Simulation summary

## monoclinic SrPd(SeO3)2 (C2/c)
r²SCAN results
volume of the unit cell (Z = 4): 636.4 Å³

## cubic Mg3VO4 (Pm-3m)
GGA-PBEsol results
volume of the unit cell (8 atoms): 75.26 Å³

## orthorhombic lanthanum orthoferrite
revPBE results
volume of the unit cell: 253.2 Å³
number of formula units Z: 4

## Sr3SiO (Pnma)
SevenNet-0 (machine-learned potential) results
volume of the unit cell (Z = 4): 523.5 Å³
volume per atom: 26.18 Å³

## hexagonal ordered Mg0.5Zn0.5O (P-6m2)
rigid-ion Morse (force field) results
volume of the unit cell (4 atoms): 44.06 Å³

## CdHg5S4Te2 (P3m1)
PET-MAD-S 1.6+D3(BJ) (machine-learned potential) results
volume of the unit cell: 340.6 Å³
number of formula units Z: 1
volume per atom: 28.39 Å³

## cubic Cs2CeGaI6 (Fm-3m)
r2SCAN+U results
volume of the unit cell: 1994 Å³
number of formula units Z: 4
volume per atom: 49.85 Å³

## Ru2RhAl3 (P-3m1)
rVV10 results
volume of the unit cell: 82.73 Å³
number of atoms in the cell: 6
volume per atom: 13.79 Å³

## tetragonal NaLiF2 (I41/amd)
r²SCAN results
volume of the unit cell: 162.6 Å³
number of formula units Z: 4
volume per atom: 10.16 Å³

## trigonal Cd8S7Se (P3m1)
r²SCAN results
volume of the unit cell: 412.9 Å³
number of formula units Z: 1

## triclinic Mg3Hf2Zr4In3 (P-1)
GGA-PBEsol results
volume of the unit cell: 251.6 Å³
number of formula units Z: 1
volume per atom: 20.97 Å³

## Cs2CaCd2S4 (C2/m)
HSE results
volume of the unit cell (18 atoms): 531.7 Å³